Calculated properties

With optB88-vdW, we obtain for the Mo-Fe compound MoFe5 in P-62m (remark: another spin order may be lower) a magnetic moment of 0.56 μB/formula unit.
With r2SCAN, we obtain for ZrFe2P2 in I4/mmm (remark: the magnetic order is undecided) a magnetic moment per formula unit of 0.00 μB.
With PBEsol, we obtain for the tin arsenide Sn3As4 in R-3m a total magnetic moment per formula unit of 0.00 μB.
Calculations on the iridium aluminum silicide IrAlSi in F-43m with r2SCAN yield a total magnetic moment of 0.00 μB per formula unit.
With r2SCAN, we obtain for WIrPt in Pnma a magnetic moment of 0.00 μB per formula unit.
Calculations on the strontium calcium chloride SrCa2Cl6 in C2/c with r2SCAN+rVV10 yield a net moment m per formula unit of 0.00 μB.
With r2SCAN, we obtain for ZrCoB4 in Cmmm (remark: the magnetic order is undecided) a net moment of 0.35 μB/formula unit.
Calculations on the tin tantalum oxide SnTaO3 in C2 with r2SCAN yield a magnetic moment per formula unit of 0.00 μB.
Calculations on PtC2O2I2 in Cmce with r2SCAN+D4 yield a net magnetic moment of 0.00 μB per formula unit.
Calculations on Ta2VS6 in P-31m with r2SCAN+D3(BJ) (remark: another spin order may be lower) yield a net moment of 2.71 μB/formula unit.
With r2SCAN, we obtain for Na3PbTi2C6N12 in P-31m (remark: the magnetic order is undecided) a total spin moment of 1.00 μB/formula unit.
Calculations on the Mg-Ni compound MgNi3 in Pm-3m with r2SCAN+rVV10 yield a magnetic moment of 1.42 μB per formula unit.
With r2SCAN, we obtain for the U-Cu-Sn compound UCuSn in P63/mmc a magnetic moment per formula unit of 0.00 μB.
With r2SCAN, we obtain for HfBaRb2Si2O8 in P-3m1 a magnetic moment of 0.00 μB per formula unit.
With HISS, we obtain for the titanium manganese oxide TiMnO4 in P2/c (remark: not the ground state) a total magnetic moment of 3.0 μB/formula unit.
With r2SCAN, we obtain for Fe2Sr3B4C4AsP in Aea2 a magnetic moment of 0.00 μB/formula unit.
Calculations on KSrNpO4 in I4mm with r2SCAN+U yield a magnetic moment per formula unit of 0.00 μB.
Calculations on the sodium nickel osmium oxide NaNiOsO4 in P2/c with r2SCAN+U yield a magnetic moment per formula unit of 0.00 μB.
With r2SCAN, we obtain for Na2O2 in P-62m a total magnetic moment of 0.00 μB per formula unit.
With r2SCAN+U, we obtain for monoclinic tungsten(VI) oxide in P21/c a magnetic moment per formula unit of 0.00 μB.
Calculations on TaCu3TeSe3 in R3m with r2SCAN yield a net moment m per formula unit of 0.00 μB.
With r2SCAN+rVV10, we obtain for the yttrium aluminum antimonide Y3AlSb4 in P2/m a magnetic moment per formula unit of 0.00 μB.
With r2SCAN, we obtain for the lutetium copper selenide LuCuSe2 in P63mc a net magnetic moment of 0.00 μB per formula unit.
Calculations on Bi8Ti16O43 in P1 with r2SCAN yield a net moment m per formula unit of 0.00 μB.